Simulation summary

Au2Sn2Sr [P4/nmm] by r2SCAN meta-GGA => ρ 9.48 g cm⁻³
(0 0 1) Ge7Si25 surface [P1], terminated by 4 Si over 4 Si, 4 Si and Ge2Si2, from the bulk band edges by r2SCAN meta-GGA => CBM depth below vacuum 4.56 eV
ordered Cd0.8Zn0.2Se [R3m] by strained cells' levels (r2SCAN, without spin-orbit coupling) => deformation potential constant E1 for electrons 4.2 eV
Ba2CF2O3 [Pbcn] by r2SCAN meta-GGA => principal EFG component Vzz at the F site -0.91 ×10²¹ V/m², asymmetry parameter η of the F EFG tensor 0.80
ordered Ba0.25Sr0.75S [Cmmm] by HSE06 hybrid DFT => calculated smallest direct band-gap energy Eg,dir 3.30 eV, calculated SOC-corrected band gap 3.27 eV
BaO4SnSr [Cmcm] by r2SCAN meta-GGA => Sr quadrupolar coupling constant CQ (absolute value) 32.8 MHz, highest Sr NQR frequency 5.47 MHz, principal EFG component Vzz at the Sn site -7.79 ×10²¹ V/m², asymmetry parameter η of the Sn EFG tensor 0.01
C4H12F2Ga2N2O8P2 [P-1], mobile holes (h⁺) by r2SCAN with spin–orbit coupling (remark: The holes are so heavy that they may hop rather than move in bands, which the calculation assumes) => maximum S²σ/τ at 300 K 8.3 ×10¹⁰ W/(m K² s), maximum S²σ/τ at 600 K 10 ×10¹⁰ W/(m K² s), maximum S²σ/τ at 900 K 10 ×10¹⁰ W/(m K² s)
F4Fe [P2_1/c], at 300 kelvin by r2SCAN+U+rVV10 => median MFP of heat-carrying phonons 6.2 nm, median vg (heat carriers) 2.4 km s⁻¹, median τ of heat-carrying phonons 2.6 ps
MgFeP4O12 [C2/c] by r2SCAN+U and HSE06 => static εr 5.6
Ca2PdO4 [Cmmm] by PBEsol+DMFT => largest lasting magnetic moment of any d shell in the paramagnetic regime 0.000 Bohr magnetons, maximum instantaneous local moment of a d shell 1.107 Bohr magnetons
Au3Pd2Sn2 [C2/m] by r2SCAN meta-GGA => interband ε2 at 3 eV 10, interband ε2 at 5 eV 6.2
F4K3Tl [I4/mmm] by r2SCAN meta-GGA => electron effective mass m* 0.93 m₀
Ba8Ca7GdMo8NO47Sr8 [P1] by r2SCAN meta-GGA => ΔHf -2.90 eV per atom
AuMgMn2N [P4/mmm] by r2SCAN with spin–orbit coupling => MAE per unit volume 2.92 MJ/m³, MCA energy 0.63 meV per magnetic atom
gupeiite (Fe3Si) by r2SCAN meta-GGA => density of states at the Fermi level 0.69 per eV per atom
Ag (111) on Li2CO3 (001) (zabuyelite structure) by r2SCAN+rVV10 => separation between the metal and substrate slabs 2.78 Å